Simulation summary

We ran WC on lutetium scandate (LuScO3) (P3m1, no. 156) and found that its cell volume V is 58.59 Å³, its number of formula units Z is 1 and its volume per atom is 11.72 Å³.